Calculated properties

DFT-r2SCAN predicts that orthorhombic Sn2La3Ca (Ibam) has a C44 of 23.8 GPa, a C55 of 18.7 GPa and a C66 of 22.7 GPa. r²SCAN+SOC gives tetragonal Al2BaSi2 (I4/mmm) (remark: The undoped crystal's own electrons and holes change the coefficient by 10 μV/K or more up to 10²¹ per cm³ at 300 K, up to 10²¹ at 600 K and up to 10²¹ at 900 K, and the second set's often at heavier doping and lower temperature too. Those values hang on the overlap, and on giving electrons and holes the same relaxation time. r2SCAN can close a real gap. HSE06 gives these bands no gap) an intrinsic σ/τ along the a axis at room temperature of 180 ×10¹⁸ per Ω m s, an intrinsic σ/τ along the a axis at 600 K of 180 ×10¹⁸ per Ω m s, an intrinsic σ/τ along the a axis at 900 K of 190 ×10¹⁸ per Ω m s, an intrinsic c-axis conductivity per unit relaxation time (σc/τ) at room temperature of 150 ×10¹⁸ per Ω m s, an intrinsic c-axis conductivity per unit relaxation time (σc/τ) at T = 600 K of 150 ×10¹⁸ per Ω m s and an intrinsic c-axis conductivity per unit relaxation time (σc/τ) at T = 900 K of 150 ×10¹⁸ per Ω m s. r²SCAN+U gives orthorhombic V3O5F (Pmn21) a fully spin-polarised energy range at the top of the valence band of 1.65 eV and an energy of the other spin channel's band edge above the conduction band minimum of 1.26 eV. r²SCAN with HSE06 band edges predicts that Cl at the O position (Cl_{O}) in monoclinic GeNb2O6 (Cc) (Wyckoff position 4a (0.06, 0.08, 0.29)) (remark: further charges may be stable) has an unpaired-electron count n_unp at a net charge of +1 of 0.00 and an unpaired-electron count n_unp at a net charge of 0 of 1. DFT-r2SCAN predicts that orthorhombic In7Mg5Ba (Imm2) has a σ_abs/V for a small spherical nanoparticle in water at λ = 400–700 nm of 8.9 μm²/μm³ and a σ_abs/V for a small spherical nanoparticle in water at λ = 700–1350 nm of 2.8 μm²/μm³. DFT-r2SCAN predicts that triclinic Pt3Pd4P2 (P-1) has a C45 of 18.6 GPa, a C46 of 7.3 GPa and a C56 of -1.5 GPa. DFT-r2SCAN gives TaNb3C2As2 (P3m1) a σ_abs/V for a small spherical nanoparticle in water at λ = 400–700 nm of 14 μm²/μm³ and a σ_abs/V for a small spherical nanoparticle in water at λ = 700–1350 nm of 4.8 μm²/μm³. DFT-HSE06 gives C at the O position (C_{O}) in monoclinic SnPO3F (P21/c) (Wyckoff position 4e at (0.31, 0.19, 0.54)) a (2+/+) charge transition level above the VBM of 0.36 eV, a (2+/+) charge transition level below the CBM of 4.09 eV, a (-/2-) charge transition level above the VBM of 2.64 eV and a (-/2-) charge transition level below the CBM of 1.82 eV. r²SCAN shifted to the HSE06 gap gives tetragonal Si2BAs (I-42d) a zero-frequency electronic refractive index of 3.23, an optical permittivity ε_opt of 10.5, an optical constant n at 589 nm of 3.53, a long-wavelength refractive-index anisotropy of 0.137, a birefringence at a wavelength of 589 nm of 0.189 and a direct-transition absorption onset at α = 1 × 10⁴ cm⁻¹ of 2.60 eV. DFT-r2SCAN predicts that the Ti 2p core level of tetragonal Ti8SrBa7O24 (I4mm) (reference: titanium, in space group 194) has an EB measured from E_VBM of 455.50 eV, a shift in binding energy of 1.70 eV, an initial-state contribution to the core-level shift of -0.02 eV and a BE shift due to core-hole screening of 1.72 eV. DFT-r2SCAN predicts that Sc5TiPt6 (Immm) has an occupation n_3d per Sc atom of 1.8, an occupied Sc 3d band centre relative to EF of -3.02 eV, an occupation n_3d per Ti atom of 2.8, an occupied Ti 3d band centre relative to EF of -2.94 eV, an occupation n_5d per Pt atom of 9.0 and an occupied Pt 5d band centre relative to EF of -3.89 eV. r²SCAN+U predicts that monoclinic MnZnBaF7 (P21/c) has a magnetic moment of 0.4 Bohr magnetons per atom. r²SCAN with HSE06 band edges gives C at the O position (C_{O}) in trigonal Ta2BaO6 (P-31m) (remark: further charges may be stable) a zero-phonon line (ZPL) for hole capture at q = -1 of 3.05 eV, a relaxation energy E_rel (hole capture, initial charge -1) of 1.95 eV, a mean phonon energy ħω for hole capture at q = -1 of 33 meV, a classical barrier for nonradiative hole capture in charge state -1 of 0.16 eV, a luminescence peak if a centre of charge -1 captures a hole radiatively of 1.10 eV and a full width at half maximum of the emission band at room temperature for hole capture at charge -1 of 0.80 eV. r²SCAN+rVV10 predicts that trigonal Ag3I2Cl (P3m1) has a Cl-site Vzz of -2.56 ×10²¹ V/m², a chlorine electric field gradient (EFG) asymmetry parameter of 0.00, a modulus of the chlorine nuclear quadrupole coupling e²Qq/h of 5.05 MHz and a maximum chlorine nuclear quadrupole resonance (NQR) frequency of 2.53 MHz. r²SCAN+rVV10 gives Tl2AgCaCl5 (Cmc21) an average volume of thallium atoms by Bader partitioning of 29.6 Å3, an average volume of silver atoms by Bader partitioning of 21.8 Å3, an average volume of calcium atoms by Bader partitioning of 13.2 Å3 and an average volume of chlorine atoms by Bader partitioning of 29.8 Å3. DFT-r2SCAN predicts that BaTiRhP2 (I-4m2) has a Ba-site Vzz of -8.85 ×10²¹ V/m², a barium electric field gradient (EFG) asymmetry parameter of 0.00, a modulus of the barium nuclear quadrupole coupling e²Qq/h of 50.5 MHz, a maximum barium nuclear quadrupole resonance (NQR) frequency of 25.3 MHz, a Ti-site Vzz of 4.27 ×10²¹ V/m² and a titanium electric field gradient (EFG) asymmetry parameter of 0.00.